NiZn2 (space group P-3m1) / PBEsol+DMFT / coefficient of the T-linear term in the electronic heat capacity: 4.800 mJ/(mol K²)
YGaTe2 (space group R-3m) / r²SCAN+rVV10 / ΔE$_{hull}$: 92 meV atom⁻¹ / energy of cohesion: 4.16 eV atom⁻¹ / total DOS at the Fermi energy: 0.014 per eV per atom / bare Sommerfeld coefficient: 0.12 mJ/(mol K²) / volumetric mass density: 5.60 g/cm^3 / formation enthalpy with spin-orbit coupling: -1.056 eV atom⁻¹
barium superoxide (Ba(O2)2) (space group P2$_{1}$/c, #14) / DFT-r2SCAN / phonon entropy at 50 K: 20.5 J/(mol K) / phonon entropy at 100 K: 59.5 J/(mol K) / phonon entropy at 200 K: 119.5 J/(mol K) / phonon entropy at 298 K: 159.5 J/(mol K) / phonon entropy at 600 K: 236.5 J/(mol K) / phonon entropy at 1000 K: 297.0 J/(mol K)
NiO$_{8}$P$_{2}$SrZn (space group P$\bar{1}$, #2) / r²SCAN+U / Cv (T = 50 K): 36 J/(mol K) / Cv (T = 100 K): 98 J/(mol K) / Cv (T = 200 K): 176 J/(mol K) / Cv (T = 298 K): 221 J/(mol K) / Cv (T = 600 K): 285 J/(mol K) / Cv (T = 1000 K): 308 J/(mol K)
Zr2VFe3 (space group P63/mmc) / DFT-r2SCAN / ΔE$_{hull}$: 15 meV atom⁻¹ / energy of cohesion: 5.15 eV atom⁻¹ / total DOS at the Fermi energy: 0.70 per eV per atom / bare Sommerfeld coefficient: 9.96 mJ/(mol K²) / volumetric mass density: 7.22 g/cm^3
germanium-tellurium-sulfur glass (10 at.% Ge, 83 at.% Te and 7 at.% S) / r²SCAN+rVV10 (remark: a learned potential made the glass) / vibrational entropy at 300 K: 5.89 k_B per atom / zero-point energy per atom: 19.5 meV atom⁻¹
N$_{4}$Sc$_{5}$ (space group R$\bar{3}$m, #166) / r²SCAN, quasi-harmonic to first order, at constant pressure, with the electrons' part, if any / heat capacity at constant pressure at 300 K (r2SCAN): 178.2 J/(mol K)
TmNiIn (space group P-62m) / DFT-r2SCAN / ΔE$_{hull}$: 6 meV atom⁻¹ / total DOS at the Fermi energy: 0.80 per eV per atom / bare Sommerfeld coefficient: 5.67 mJ/(mol K²) / volumetric mass density: 9.86 g/cm^3
Cu$_{4}$P$_{8}$Si (space group I4$_{1}$/a, #88) / DFT-r2SCAN / V(300 K): 16.49 Å3/atom / density at 300 K: 4.11 g/cm^3 / static bulk modulus B$_{0}$: 96 GPa / bulk modulus B at 0 K: 93 GPa / bulk modulus B at 300 K: 89 GPa / constant-pressure heat capacity at 300 K: 282 J/(mol K)
Co (space group P6/mmm), (0001) surface, 3.2 Å film / PBEsol+DMFT / coefficient of the T-linear term in the electronic heat capacity: 49.97 mJ/(mol K²)
SrPt8P2 (space group C2/m) / DFT-r2SCAN / ΔE$_{hull}$: 0.0 meV atom⁻¹ / energy of cohesion: 5.53 eV atom⁻¹ / total DOS at the Fermi energy: 0.43 per eV per atom / bare Sommerfeld coefficient: 11.1 mJ/(mol K²) / volumetric mass density: 15.72 g/cm^3 / formation enthalpy with spin-orbit coupling: -0.579 eV atom⁻¹
RuIn2 (space group P4/mmm) / PBEsol+DMFT / coefficient of the T-linear term in the electronic heat capacity: 3.471 mJ/(mol K²)
LuO$_{3}$Rh perovskite / r²SCAN, harmonic, at constant volume / harmonic heat capacity C$_{V}$ at 298 K (r2SCAN): 96.0 J/(mol K)
Ca$_{2}$CuP$_{3}$Zn$_{2}$ (space group P6$_{3}$/mmc, #194) / DFT-r2SCAN / phonon entropy at 50 K: 16.8 J/(mol K) / phonon entropy at 100 K: 68.8 J/(mol K) / phonon entropy at 200 K: 166.4 J/(mol K) / phonon entropy at 298 K: 236.8 J/(mol K) / phonon entropy at 600 K: 370.4 J/(mol K) / phonon entropy at 1000 K: 470.4 J/(mol K)
Li$_{2}$Se$_{6}$UZr$_{2}$ (space group C2/m, #12) / DFT-r2SCAN / ΔE$_{hull}$: 36 meV atom⁻¹ / energy of cohesion: 4.76 eV atom⁻¹ / total DOS at the Fermi energy: 0.33 per eV per atom / bare Sommerfeld coefficient: 8.6 mJ/(mol K²) / volumetric mass density: 5.82 g/cm^3 / formation enthalpy with spin-orbit coupling: -1.554 eV atom⁻¹
Rh$_{3}$VZn$_{2}$ (space group P4/mmm, #123) / DFT-r2SCAN / ΔE$_{hull}$: 38 meV atom⁻¹ / energy of cohesion: 4.48 eV atom⁻¹ / total DOS at the Fermi energy: 0.42 per eV per atom / bare Sommerfeld coefficient: 6.00 mJ/(mol K²) / volumetric mass density: 10.12 g/cm^3
Ga$_{3}$IrRh$_{2}$ (space group P4/mmm, #123) / DFT-r2SCAN / ΔE$_{hull}$: 2 meV atom⁻¹ / energy of cohesion: 5.05 eV atom⁻¹ / total DOS at the Fermi energy: 0.30 per eV per atom / bare Sommerfeld coefficient: 4.20 mJ/(mol K²) / volumetric mass density: 12.31 g/cm^3 / formation enthalpy with spin-orbit coupling: -0.620 eV atom⁻¹
CEu$_{2}$N$_{2}$O$_{2}$ (space group P$\bar{3}$m1, #164) / DFT-r2SCAN / ΔE$_{hull}$: 0.0 meV atom⁻¹ / energy of cohesion: 5.78 eV atom⁻¹ / total DOS at the Fermi energy: 0.24 per eV per atom / bare Sommerfeld coefficient: 3.99 mJ/(mol K²) / volumetric mass density: 6.05 g/cm^3
AgSn$_{2}$Te$_{4}$ (space group R$\bar{3}$m, #166) / r²SCAN+rVV10 / ΔE$_{hull}$: 4 meV atom⁻¹ / energy of cohesion: 3.07 eV atom⁻¹ / total DOS at the Fermi energy: 0.31 per eV per atom / bare Sommerfeld coefficient: 5.11 mJ/(mol K²) / volumetric mass density: 6.88 g/cm^3 / formation enthalpy with spin-orbit coupling: -0.196 eV atom⁻¹
Pt3Rh2Se10 (space group P-3m1) / r²SCAN+rVV10 / ΔE$_{hull}$: 27 meV atom⁻¹ / energy of cohesion: 4.25 eV atom⁻¹ / total DOS at the Fermi energy: 0.30 per eV per atom / bare Sommerfeld coefficient: 10.5 mJ/(mol K²) / volumetric mass density: 8.64 g/cm^3 / formation enthalpy with spin-orbit coupling: -0.444 eV atom⁻¹
B$_{4}$MnNb$_{5}$Ru$_{10}$ (space group P4/m, #83) / DFT-r2SCAN / ΔE$_{hull}$: 0.0 meV atom⁻¹ / energy of cohesion: 6.65 eV atom⁻¹ / total DOS at the Fermi energy: 0.36 per eV per atom / bare Sommerfeld coefficient: 17.0 mJ/(mol K²) / volumetric mass density: 10.02 g/cm^3
C$_{5}$La$_{4}$Ni$_{3}$ (space group C2/m, #12) / DFT-r2SCAN / ΔE$_{hull}$: 0.0 meV atom⁻¹ / energy of cohesion: 5.97 eV atom⁻¹ / total DOS at the Fermi energy: 0.48 per eV per atom / bare Sommerfeld coefficient: 13.6 mJ/(mol K²) / volumetric mass density: 6.51 g/cm^3
Er$_{5}$Tl$_{3}$ (space group P6$_{3}$/mcm, #193) / DFT-r2SCAN (remark: 4f levels left out) / ΔE$_{hull}$: 6 meV atom⁻¹ / total DOS at the Fermi energy: 1.00 per eV per atom / bare Sommerfeld coefficient: 18.96 mJ/(mol K²) / volumetric mass density: 10.77 g/cm^3 / formation enthalpy with spin-orbit coupling: -0.476 eV atom⁻¹
TiCoGeSi (space group Pmn21), (100) surface, 3.8 Å film / PBEsol+DMFT / coefficient of the T-linear term in the electronic heat capacity: 19.428 mJ/(mol K²)